First-principles data

1. Mn2CoZn, (110) film, about 8 Å thick: r²SCAN density of states within about 0.2 eV of the Fermi energy 0.636 states/eV per atom, spin polarization P close to the Fermi level -33.80 %, largest atomic spin magnetic moment 3.888 μ_B
2. Zn3Al2Te6 [R3]: r²SCAN computed direct band gap 2.09 eV
3. Mg4NbPd5 [P4/mmm]: r²SCAN elastic constant C11 201 GPa, elastic constant C12 66.0 GPa, elastic constant C13 99.0 GPa, elastic constant C33 149 GPa, elastic constant C44 75.3 GPa, elastic constant C66 47.2 GPa
4. ScTi₃N₄ [R-3m, #166], double counting: following, bands: r2scan, kelvin: 600: r²SCAN+DMFT at 600 K smaller of the magnetic-ion shares of the valence and conduction band edge states in DMFT, taken as 0 when no gap exists or a wide band sets it 0.00 %